DFT results

formula & symmetry & theory & remark & total spin moment [μB per formula unit] \\
\hline
HfZrMnCu & No. 216 & r²SCAN & - & 0.00 \\
ErNiAs & No. 216 & HSEsol & another spin order may be lower & 3.0 \\
CoPt3 & No. 139 & LDA & - & 2.50 \\
MnNi4Cu3 & No. 13 & r²SCAN & - & 5.83 \\
Rb2CrCl4 & No. 139 & vdW-DF-cx & - & 4.00 \\
KOsO4 & No. 88 & r²SCAN & - & 0.00 \\
BaZnPtTe3 & Pmn21 & r²SCAN & - & 0.00 \\
InAl2P3 & Imm2 & r²SCAN & - & 0.00 \\